formula  symmetry  theory  spin polarization ratio at the Fermi level [%]
Yb4Rh7Sb6  Im-3m  r2SCAN  -67